{"formula": "LaSO", "sg": "#64", "xc": "PET-MAD-S 1.6+D3(BJ) (machine-learned potential)", "cell volume V [Å³]": 459.0, "number of atoms in the cell": 24, "volume per atom [Å³]": 19.13}
{"formula": "Ta3NbC4", "sg": "C2/m", "xc": "r2SCAN meta-GGA", "cell volume V [Å³]": 178.8, "number of formula units Z": 2}
{"formula": "Al4PAs3", "sg": "#7", "xc": "DFT (PBE)", "cell volume V [Å³]": 366.1, "number of formula units Z": 2}
{"formula": "cubic calcium zirconium oxide", "sg": "#221", "xc": "revPBE+D3", "cell volume V (5 atoms) [Å³]": 69.70}
{"formula": "Ba2WO5", "sg": "#62", "xc": "r2SCAN meta-GGA", "cell volume V (32 atoms) [Å³]": 490.9}
{"formula": "MgCu2SiS4", "sg": "#121", "xc": "DFT (PBEsol)", "cell volume V [Å³]": 292.4, "number of formula units Z": 2, "volume per atom [Å³]": 18.28}
{"formula": "RbLiCd3S4", "sg": "P3m1", "xc": "r2SCAN meta-GGA", "cell volume V (Z = 1) [Å³]": 224.2}
{"formula": "cubic BaTiO3", "sg": "Pm-3m", "xc": "r2SCAN meta-GGA", "cell volume V (Z = 1) [Å³]": 63.91, "volume per atom [Å³]": 12.78}
{"formula": "NaO2Cl", "sg": "#63", "xc": "r2SCAN meta-GGA", "cell volume V [Å³]": 237.2, "number of formula units Z": 4}
{"formula": "pyrite-type NiAs2", "sg": "Pa-3", "xc": "r2SCAN meta-GGA", "cell volume V [Å³]": 190.1, "number of formula units Z": 4}
{"formula": "KLiO2", "sg": "#36", "xc": "r2SCAN meta-GGA", "cell volume V [Å³]": 205.9, "number of formula units Z": 4}
{"formula": "NbMoSi", "sg": "#62", "xc": "DFT (PBEsol)", "cell volume V [Å³]": 182.6, "number of atoms in the cell": 12}
{"formula": "orthorhombic Ag8SiS6", "xc": "DFT-LDA", "remark": "it relaxed far from the starting structure", "cell volume V (60 atoms) [Å³]": 1088}
{"formula": "huntite-type gadolinium ferroborate", "xc": "r2SCAN0", "cell volume V (hexagonal axes, Z = 3) [Å³]": 592.2}
{"formula": "BaCaSn2", "sg": "#63", "xc": "r2SCAN meta-GGA", "cell volume V [Å³]": 548.3, "number of formula units Z": 4}
{"formula": "LiSbO3", "sg": "Pnna", "xc": "r2SCAN meta-GGA", "cell volume V [Å³]": 217.2, "number of atoms in the cell": 20}
{"formula": "Ni4GaAlSn2", "sg": "#47", "xc": "HSE06 hybrid DFT", "cell volume V (8 atoms) [Å³]": 109.1}
{"formula": "Mo6PtCu", "sg": "#200", "xc": "PET-OMAD-S (machine-learned potential)", "cell volume V (8 atoms) [Å³]": 118.4}
{"formula": "YAH (yttrium monoaluminate)", "xc": "r2SCAN meta-GGA", "cell volume V (Z = 2) [Å³]": 117.5, "volume per atom [Å³]": 11.75}
{"formula": "BaScO3", "sg": "Pm-3m", "xc": "HSE06 hybrid DFT", "cell volume V (Z = 1) [Å³]": 72.70}
{"formula": "CdO", "sg": "Fm-3m", "xc": "CHGNet 0.3.0 (machine-learned potential)", "cell volume V (8 atoms) [Å³]": 109.2}
{"formula": "Rb6Cr2Se7", "sg": "#5", "xc": "r2SCAN+rVV10", "cell volume V (Z = 2) [Å³]": 1043}
{"formula": "Ga3AlN3As", "sg": "Pm", "xc": "r2SCAN-L", "cell volume V [Å³]": 109.2, "number of atoms in the cell": 8}
{"formula": "TaW2Ge", "sg": "#129", "xc": "r2SCAN meta-GGA", "cell volume V [Å³]": 128.5, "number of formula units Z": 2}
{"formula": "Ta2WVP4", "sg": "#156", "xc": "DFT (PBEsol)", "cell volume V [Å³]": 116.5, "number of atoms in the cell": 8}
{"formula": "Rb2Mn5Te6", "sg": "Imm2", "xc": "DFT (PBE)", "cell volume V (Z = 2) [Å³]": 885.3}
{"formula": "Ca6SnSiO2", "sg": "#51", "xc": "DFT (PBEsol)", "cell volume V [Å³]": 422.0, "number of atoms in the cell": 20}
{"formula": "Re3Cu3As4", "sg": "#148", "xc": "r2SCAN meta-GGA", "cell volume V (hexagonal axes) [Å³]": 953.4, "number of formula units Z": 6}
{"formula": "Cd2HgZn2S5", "sg": "#160", "xc": "HISS", "cell volume V (hexagonal axes) [Å³]": 686.4, "number of atoms in the cell": 30}
{"formula": "Sc3InAlN5", "sg": "#107", "xc": "PET-OMAD-S (machine-learned potential)", "cell volume V [Å³]": 219.7, "number of formula units Z": 2, "volume per atom [Å³]": 10.98}
{"formula": "silicon(IV) sulfide (SiS2)", "sg": "#12", "xc": "PET-OMat-S+D3(BJ) (machine-learned potential)", "cell volume V [Å³]": 303.1, "number of formula units Z": 6}
{"formula": "Li2Cd4BeSe6", "sg": "I-4", "xc": "HSEsol", "cell volume V (26 atoms) [Å³]": 601.4}